Computed values

compound & symmetry & method & volume of the conventional unit cell (hexagonal axes) [Å³] & number of atoms in the cell \\
\hline
Na3Rh(NO2)6 & R-3m & r2SCAN & 804.5 & 66 \\